The (100) surface plane of Ta8Pd in I4/mmm, tetragonal (4.8 Å slab) was studied in DFT (LDA) (remark: doubtful), where its N(E) within ~0.2 eV of E_F equals 1.017 states/eV per atom. Within PBEsol+SOC, Mg3Sc4Al in P4/mmm, tetragonal is found to have a N(E) within ~0.2 eV of E_F of 0.998 states/eV per atom. TiMoRuPt in Pmmm was studied in DFT (LDA), where its N(E) within ~0.2 eV of E_F equals 0.996 states/eV per atom and its Fermi-surface average of v_F equals 4.508 10⁵ m/s. Within DFT (LDA), TiAg2In4 in P4/mmm, tetragonal is found to have a N(E) within ~0.2 eV of E_F of 0.423 states/eV per atom. PtBi2 (platinum dibismuthide) in C2/m, monoclinic was studied in TM, where its N(E) within ~0.2 eV of E_F equals 0.363 states/eV per atom. Within optB88-vdW, TiMoReTe6 in Cm, monoclinic is found to have a N(E) within ~0.2 eV of E_F of 0.303 states/eV per atom. Ta4NbW in C2/m, monoclinic (+1.6% biaxial strain parallel to (010)) was studied in optB86b-vdW, where its N(E) within ~0.2 eV of E_F equals 1.196 states/eV per atom. Within DFT (PBEsol), Ta2As in P-62m, hexagonal is found to have a N(E) within ~0.2 eV of E_F of 0.473 states/eV per atom. Rh5GaAs in P4/mmm (on the lattice of Pt5GaAs) was studied in AM05+SOC, where its N(E) within ~0.2 eV of E_F equals 1.253 states/eV per atom. Within DFT (PBEsol), Ir5Ni in Amm2 (at 2 GPa) is found to have a N(E) within ~0.2 eV of E_F of 1.326 states/eV per atom. Co4HfNbSi4 in Cmmm, orthorhombic was studied in DFT (r2SCAN), where its N(E) within ~0.2 eV of E_F equals 0.414 states/eV per atom. HfZrCN in Pmm2 was studied in r²SCAN-L, where its N(E) within ~0.2 eV of E_F equals 0.422 states/eV per atom.